First-principles data

According to r2SCAN meta-GGA, rhombohedral La₂Mg₁₅Ag₂ [R-3m, #166] has a R(450 nm) of 65 %, a R(550 nm) of 66 %, a R(633 nm) of 71 % and a R(650 nm) of 72 %.

According to r2SCAN meta-GGA, orthorhombic Sr₂SiN₂ [Cmce, #64] has a R(450 nm) of 20 %, a R(550 nm) of 19 %, a R(633 nm) of 17 % and a R(650 nm) of 17 %.

At the r2SCAN meta-GGA level, Sc5Pd6In [Immm] shows a R(450 nm) of 29 %, a R(550 nm) of 38 %, a R(633 nm) of 53 % and a R(650 nm) of 57 %.

At the r2SCAN meta-GGA level, monoclinic Y₂ZrNbN₄ [P2/m, #10] shows a R(450 nm) of 21 %, a R(550 nm) of 58 %, a R(633 nm) of 69 % and a R(650 nm) of 71 %.